Calculations on holes in AuInO2 in R-3m with HSE06 + SOC yield a Seebeck coefficient at 600 K (doping 1e+18 per cm³) of 764 μV/K, a Seebeck coefficient at 600 K (doping 1e+19 per cm³) of 566 μV/K, a Seebeck coefficient at 600 K (doping 1e+20 per cm³) of 370 μV/K and a Seebeck coefficient at 600 K (doping 1e+21 per cm³) of 186 μV/K. With DFT-r2SCAN, we obtain for ordered NaBr<sub>0.25</sub>Cl<sub>0.75</sub> in #221 a mean Bader basin volume (Na) of 9.3 Å³, a mean Bader basin volume (Br) of 39.8 Å³ and a mean Bader basin volume (Cl) of 36.1 Å³. With DFT-r2SCAN, we obtain for Y<sub>2</sub>Ru<sub>2</sub>O<sub>7</sub> in #227 a shear modulus of 97 GPa and a Young's modulus of 251 GPa. With DFT-r2SCAN, we obtain for BaSr<sub>2</sub>As<sub>2</sub> in #164 a mean electronic relative permittivity of 6.470 and a long-wavelength refractive index (mean over directions) of 2.544.